HISS run on hexagonal AlTiSiN (P63mc, No. 186) finished: density of states within about 0.2 eV of the Fermi level = 0.428 states/eV per atom
DFT (LDA) run on RuB2, (110) thin film, roughly 7 Å in thickness, outermost B sites occupied by C finished: density of states within about 0.2 eV of the Fermi level = 0.355 states/eV per atom
hybrid DFT (HSE06) run on monoclinic Ag4Al7 (C2/m, No. 12), (001) surface plane, 6.6 Å slab finished: density of states within about 0.2 eV of the Fermi level = 0.254 states/eV per atom
DFT-PBEsol run on hexagonal Ti2ZnN (P63/mmc, No. 194), ε_biax = -1% in the (0001) plane finished: density of states within about 0.2 eV of the Fermi level = 0.571 states/eV per atom, energy relative to the unstrained cell = 2.709 meV/atom, mean in-plane stress, positive in tension = -3.067 GPa
HSEsol run on B31 NiSi, (001) surface plane, 11.0 Å slab finished: density of states within about 0.2 eV of the Fermi level = 0.246 states/eV per atom
r2SCAN+SOC run on tetragonal Fe4Al3 (I4/mmm, No. 139), +4.5% [001] uniaxial strain finished: density of states within about 0.2 eV of the Fermi level = 0.460 states/eV per atom, largest spin moment on one atom = 2.593 μB, largest orbital moment on one atom, in size = 0.050 μB
DFT (r2SCAN) run on tetragonal NaAu2Cl3 (I4/mmm, No. 139), using the NaAg2Cl3 cell parameters finished: density of states within about 0.2 eV of the Fermi level = 0.138 states/eV per atom
DFT (r2SCAN) run on YZnAl (P63/mmc), -2.4% biaxial strain in the (0001) plane (remark: doubtful: the average over energy may be far from the value at the Fermi level itself, and can even change the other way) finished: density of states within about 0.2 eV of the Fermi level = 0.505 states/eV per atom
DFT-PBEsol run on monoclinic ScHfAu4 (C2/m, No. 12), +4.5% shear, axes [001] and [010] finished: density of states within about 0.2 eV of the Fermi level = 0.221 states/eV per atom, energy relative to the unstrained cell = 13.06 meV/atom, shear stress = 5.150 GPa
DFT-PBEsol run on monoclinic Ti6C3O2 (C2/m, No. 12), (110) surface plane, 8.7 Å slab finished: density of states within about 0.2 eV of the Fermi level = 0.585 states/eV per atom
DFT (LDA) run on tetragonal Zr5Cu3 (P4/mmm, No. 123) finished: density of states within about 0.2 eV of the Fermi level = 0.811 states/eV per atom
WC run on D022 TaPd3, uniaxial [100] strain of +2.4%, laterally clamped finished: density of states within about 0.2 eV of the Fermi level = 0.385 states/eV per atom, mean Fermi velocity = 5.089 10⁵ m/s
DFT-PBEsol run on monoclinic SrPtP2 (P2/m, No. 10) finished: density of states within about 0.2 eV of the Fermi level = 0.104 states/eV per atom, shear modulus (Hill average) = 40.44 GPa, Young's modulus (Hill average) = 103.6 GPa, Poisson's ratio (Hill average) = 0.281, longitudinal speed of sound in a polycrystal = 4.427 km/s, transverse speed of sound in a polycrystal = 2.443 km/s
DFT-PBEsol run on cubic CaCu4In (F-43m, No. 216) finished: density of states within about 0.2 eV of the Fermi level = 0.468 states/eV per atom, shear modulus (Hill average) = 43.96 GPa, Young's modulus (Hill average) = 114.9 GPa, elastic constant C11 = 143.8 GPa, elastic constant C12 = 76.66 GPa, elastic constant C44 = 52.64 GPa
DFT-PBEsol run on BaRhIrAl2 (I-4m2), on the lattice of BaRhIrSn2 finished: density of states within about 0.2 eV of the Fermi level = 0.401 states/eV per atom, Drude plasma energy (mean over directions) = 2.790 eV, Drude plasma energy (in the basal plane) = 3.013 eV, resistivity times mean free path, ρλ (mean over directions) = 30.16 10⁻¹⁶ Ω m², resistivity times mean free path, ρλ (in the basal plane) = 28.50 10⁻¹⁶ Ω m²
N12 run on tetragonal HfTiNbPb (P4mm, No. 99) finished: density of states within about 0.2 eV of the Fermi level = 0.694 states/eV per atom, mean Fermi velocity = 3.700 10⁵ m/s, shear modulus (Hill average) = 48.62 GPa, Young's modulus (Hill average) = 128.5 GPa, elastic constant C11 = 176.0 GPa, elastic constant C12 = 107.1 GPa
AM05 run on MnZn2CoSe4 (P-42m), -0.75% uniaxial strain along [001] finished: density of states within about 0.2 eV of the Fermi level = 0.756 states/eV per atom, spin polarisation near the Fermi level = -10.99 %, largest spin moment on one atom = 3.974 μB
DFT (LDA) run on cubic MgNbCu4 (F-43m, No. 216) finished: density of states within about 0.2 eV of the Fermi level = 0.781 states/eV per atom
DFT (LDA) run on MoRu2, (0001) thin film, roughly 13 Å in thickness, outermost Ru sites occupied by Co finished: density of states within about 0.2 eV of the Fermi level = 1.254 states/eV per atom, spin polarisation near the Fermi level = -5.64 %, largest spin moment on one atom = 0.361 μB
DFT (LDA) run on Hf2TaTe6 (C2/m), sheet, 1 layer finished: density of states within about 0.2 eV of the Fermi level = 0.455 states/eV per atom
optB88-vdW run on NiAs-type SnCu (P63/mmc), +2.4% biaxial strain in the (10-10) plane finished: density of states within about 0.2 eV of the Fermi level = 0.366 states/eV per atom, mean Fermi velocity = 11.11 10⁵ m/s, energy relative to the unstrained cell = 7.004 meV/atom, mean in-plane stress, positive in tension = 2.110 GPa
hybrid DFT (HSE06) run on CoNi3Fe2 (P2/m) (remark: doubtful: the cell isn't fully relaxed) finished: density of states within about 0.2 eV of the Fermi level = 0.344 states/eV per atom, spin polarisation near the Fermi level = -40.74 %, largest spin moment on one atom = 3.376 μB
DFT-PBEsol run on tetragonal Hf4PtPd (P4/mmm, No. 123), +2.4% [001] uniaxial strain finished: density of states within about 0.2 eV of the Fermi level = 0.572 states/eV per atom, uniaxial stress, positive in tension = 1.978 GPa
optB88-vdW run on Nb finished: density of states within about 0.2 eV of the Fermi level = 1.626 states/eV per atom, mean Fermi velocity = 5.363 10⁵ m/s